Simulation summary

r2SCAN predicts that CaPd2As (Pnma) has a magnitude of C$_Q$(As) of 55.2 MHz and a highest NQR transition frequency for As of 31.8 MHz. r2SCAN+rVV10 predicts that Ca$_2$NiCu (R3m) has a magnitude of C$_Q$(Cu) of 18.9 MHz and a highest NQR transition frequency for Cu of 9.46 MHz. r2SCAN+rVV10 predicts that Rb$_2$BaMgBi$_2$ (Pmc2$_1$) has a magnitude of C$_Q$(Mg) of 3.31 MHz and a highest NQR transition frequency for Mg of 0.939 MHz. r2SCAN gives TiNi$_4$As$_2$ (P4$_2$/mnm) a magnitude of C$_Q$(Ni) of 9.05 MHz, a highest NQR transition frequency for Ni of 4.83 MHz, an EFG tensor eigenvalue V$_{zz}$ for As of -2.32 ×10²¹ V/m², an As quadrupolar asymmetry parameter η$_Q$ of 0.36, a magnitude of C$_Q$(As) of 17.5 MHz and a highest NQR transition frequency for As of 8.92 MHz. r2SCAN gives CaCrNb2N4 (Cmcm) a magnitude of C$_Q$(Cr) of 7.13 MHz, a highest NQR transition frequency for Cr of 3.69 MHz, an EFG tensor eigenvalue V$_{zz}$ for Nb of 3.07 ×10²¹ V/m², a Nb quadrupolar asymmetry parameter η$_Q$ of 0.72, a magnitude of C$_Q$(Nb) of 23.7 MHz and a highest NQR transition frequency for Nb of 3.78 MHz. r2SCAN predicts that TaVRu$_2$ (P4/mmm) has a magnitude of C$_Q$(V) of 1.34 MHz, a highest NQR transition frequency for V of 0.288 MHz, an EFG tensor eigenvalue V$_{zz}$ for Ru of -1.68 ×10²¹ V/m², a Ru quadrupolar asymmetry parameter η$_Q$ of 0.00, a magnitude of C$_Q$(Ru) of 18.7 MHz and a highest NQR transition frequency for Ru of 5.61 MHz. r2SCAN gives SrNiScSe$_3$ (Cmcm) a magnitude of C$_Q$(Ni) of 39.3 MHz, a highest NQR transition frequency for Ni of 19.9 MHz, an EFG tensor eigenvalue V$_{zz}$ for Sc of 0.82 ×10²¹ V/m², a Sc quadrupolar asymmetry parameter η$_Q$ of 0.09, a magnitude of C$_Q$(Sc) of 4.34 MHz and a highest NQR transition frequency for Sc of 0.929 MHz. r2SCAN gives Zr$_2$Cu$_4$GaAl (P$\bar{3}$m1) a magnitude of C$_Q$(Ga) of 27.0 MHz, a highest NQR transition frequency for Ga of 13.5 MHz, an EFG tensor eigenvalue V$_{zz}$ for Al of 2.66 ×10²¹ V/m², an Al quadrupolar asymmetry parameter η$_Q$ of 0.00, a magnitude of C$_Q$(Al) of 9.44 MHz and a highest NQR transition frequency for Al of 2.83 MHz. r2SCAN predicts that Nb$_2$Zn$_3$Al (R$\bar{3}$m) has a magnitude of C$_Q$(Zn) of 8.58 MHz, a highest NQR transition frequency for Zn of 2.57 MHz, an EFG tensor eigenvalue V$_{zz}$ for Al of 1.27 ×10²¹ V/m², an Al quadrupolar asymmetry parameter η$_Q$ of 0.00, a magnitude of C$_Q$(Al) of 4.51 MHz and a highest NQR transition frequency for Al of 1.35 MHz. r2SCAN gives LaNbGe (P4/nmm) a magnitude of C$_Q$(Nb) of 7.90 MHz, a highest NQR transition frequency for Nb of 1.32 MHz, an EFG tensor eigenvalue V$_{zz}$ for Ge of -0.06 ×10²¹ V/m², a Ge quadrupolar asymmetry parameter η$_Q$ of 0.00, a magnitude of C$_Q$(Ge) of 0.301 MHz and a highest NQR transition frequency for Ge of 0.050 MHz. r2SCAN predicts that Mg2IrGe (P63/mmc) has a magnitude of C$_Q$(Ge) of 84.5 MHz and a highest NQR transition frequency for Ge of 14.1 MHz. r2SCAN+rVV10 predicts that C16H18ClN3O (P-1) has a magnitude of C$_Q$(Cl) of 67.5 MHz and a highest NQR transition frequency for Cl of 33.8 MHz. r2SCAN+rVV10 gives NbHSeS (R3m) a magnitude of C$_Q$(S) of 3.79 MHz and a highest NQR transition frequency for S of 1.90 MHz. r2SCAN gives Ba$_2$Au$_6$InAl (C2/m) a magnitude of C$_Q$(In) of 195 MHz, a highest NQR transition frequency for In of 30.9 MHz, an EFG tensor eigenvalue V$_{zz}$ for Al of 2.43 ×10²¹ V/m², an Al quadrupolar asymmetry parameter η$_Q$ of 0.59, a magnitude of C$_Q$(Al) of 8.62 MHz and a highest NQR transition frequency for Al of 2.44 MHz. r2SCAN predicts that BaPdO$_2$ (Cmcm) has a magnitude of C$_Q$(O) of 7.06 MHz and a highest NQR transition frequency for O of 2.12 MHz. r2SCAN predicts that Zr$_2$MnAl$_3$ (P6$_3$/mmc) has a magnitude of C$_Q$(Mn) of 8.42 MHz, a highest NQR transition frequency for Mn of 2.32 MHz, an EFG tensor eigenvalue V$_{zz}$ for Al of -1.35 ×10²¹ V/m², an Al quadrupolar asymmetry parameter η$_Q$ of 0.28, a magnitude of C$_Q$(Al) of 4.79 MHz and a highest NQR transition frequency for Al of 1.42 MHz. r2SCAN+rVV10 gives CaZnPBr (R$\bar{3}$m) a magnitude of C$_Q$(Zn) of 2.47 MHz, a highest NQR transition frequency for Zn of 0.740 MHz, an EFG tensor eigenvalue V$_{zz}$ for P of -1.33 ×10²¹ V/m², a P quadrupolar asymmetry parameter η$_Q$ of 0.00, an EFG tensor eigenvalue V$_{zz}$ for Br of 1.07 ×10²¹ V/m² and a Br quadrupolar asymmetry parameter η$_Q$ of 0.00. r2SCAN+rVV10 gives CuHP$_2$O$_6$ (C2/c) a magnitude of C$_Q$(H) of 0.048 MHz, a highest NQR transition frequency for H of 0.040 MHz, an EFG tensor eigenvalue V$_{zz}$ for P of -7.29 ×10²¹ V/m² and a P quadrupolar asymmetry parameter η$_Q$ of 0.47. r2SCAN predicts that BaCaZn$_2$In$_2$ (P$\bar{3}$m1) has a magnitude of C$_Q$(Ca) of 0.895 MHz, a highest NQR transition frequency for Ca of 0.192 MHz, an EFG tensor eigenvalue V$_{zz}$ for Zn of 5.13 ×10²¹ V/m², a Zn quadrupolar asymmetry parameter η$_Q$ of 0.00, a magnitude of C$_Q$(Zn) of 15.1 MHz and a highest NQR transition frequency for Zn of 4.54 MHz. r2SCAN+U predicts that Rb$_6$NpO$_6$ (R$\bar{3}$) has a magnitude of C$_Q$(O) of 1.97 MHz and a highest NQR transition frequency for O of 0.587 MHz. r2SCAN+rVV10 predicts that Nb2PdSe4S2 (C2/m) has a magnitude of C$_Q$(S) of 2.25 MHz and a highest NQR transition frequency for S of 1.21 MHz. r2SCAN predicts that Co$_6$Ge$_2$B (Amm2) has a magnitude of C$_Q$(B) of 0.239 MHz and a highest NQR transition frequency for B of 0.128 MHz. r2SCAN+rVV10 gives SrHgPaCl$_6$ (P$\bar{3}$1c) a magnitude of C$_Q$(Cl) of 5.82 MHz and a highest NQR transition frequency for Cl of 3.03 MHz. r2SCAN gives Ti$_6$MnIn$_2$ (P$\bar{6}$2m) a magnitude of C$_Q$(In) of 318 MHz and a highest NQR transition frequency for In of 53.1 MHz. r2SCAN gives CmAsO$_4$ (I4$_1$/a) a magnitude of C$_Q$(O) of 8.34 MHz and a highest NQR transition frequency for O of 2.47 MHz. r2SCAN gives KTh$_2$V$_3$O$_{12}$ (C2/c) a magnitude of C$_Q$(Th) of 2895 MHz and a highest NQR transition frequency for Th of 830 MHz. r2SCAN gives La5Ge3S (P63/mcm) a magnitude of C$_Q$(S) of 0.759 MHz and a highest NQR transition frequency for S of 0.379 MHz. r2SCAN gives V$_2$MoCo (P4/mmm) a magnitude of C$_Q$(Mo) of 3.09 MHz, a highest NQR transition frequency for Mo of 0.926 MHz, an EFG tensor eigenvalue V$_{zz}$ for Co of 2.33 ×10²¹ V/m², a Co quadrupolar asymmetry parameter η$_Q$ of 0.00, a magnitude of C$_Q$(Co) of 23.7 MHz and a highest NQR transition frequency for Co of 5.08 MHz. r2SCAN gives CeGeOSe$_2$ (P2$_1$/m) a magnitude of C$_Q$(O) of 0.464 MHz and a highest NQR transition frequency for O of 0.138 MHz. r2SCAN gives MgHf (R$\bar{3}$m) a magnitude of C$_Q$(Hf) of 1470 MHz and a highest NQR transition frequency for Hf of 315 MHz. r2SCAN gives InGaO3 (R-3) a magnitude of C$_Q$(Ga) of 8.82 MHz, a highest NQR transition frequency for Ga of 4.41 MHz, an EFG tensor eigenvalue V$_{zz}$ for O of -4.67 ×10²¹ V/m², an O quadrupolar asymmetry parameter η$_Q$ of 0.58, a magnitude of C$_Q$(O) of 2.89 MHz and a highest NQR transition frequency for O of 0.821 MHz. r2SCAN predicts that Ru$_2$TaAl (P4/mmm) has a magnitude of C$_Q$(Ta) of 386 MHz, a highest NQR transition frequency for Ta of 82.6 MHz, an EFG tensor eigenvalue V$_{zz}$ for Al of 0.85 ×10²¹ V/m², an Al quadrupolar asymmetry parameter η$_Q$ of 0.00, a magnitude of C$_Q$(Al) of 3.02 MHz and a highest NQR transition frequency for Al of 0.905 MHz.